First-principles data

Al8 Co1 Fe2 [C2/m, no. 12]
functional: r²SCAN
field gradient Vzz (Fe): 3.78 ×10²¹ V/m²
field gradient's asymmetry (Fe): 0.44
field gradient Vzz (Co): 4.94 ×10²¹ V/m²
field gradient's asymmetry (Co): 0.55
quadrupole coupling size (Co): 50.2 MHz
highest NQR line (Co): 10.4 MHz

Au6 Cu1 Zn3 [P2$_1$/m, no. 11]
functional: r²SCAN
field gradient Vzz (Cu): 1.18 ×10²¹ V/m²
field gradient's asymmetry (Cu): 0.70
quadrupole coupling size (Cu): 6.27 MHz
highest NQR line (Cu): 3.39 MHz

HoSI [Pmmn]
functional: r2SCAN+rVV10
field gradient Vzz (S): -0.43 ×10²¹ V/m²
field gradient's asymmetry (S): 0.85
quadrupole coupling size (S): 0.714 MHz
highest NQR line (S): 0.398 MHz
field gradient Vzz (I): -11.4 ×10²¹ V/m²
field gradient's asymmetry (I): 0.16

C$_4$H$_6$ClLiO$_6$ [P$\bar{1}$, no. 2]
functional: r2SCAN+rVV10
field gradient Vzz (Li): 0.04 ×10²¹ V/m²
field gradient's asymmetry (Li): 0.87
quadrupole coupling size (Li): 0.039 MHz
highest NQR line (Li): 0.022 MHz
field gradient Vzz (Cl): -1.62 ×10²¹ V/m²
field gradient's asymmetry (Cl): 0.90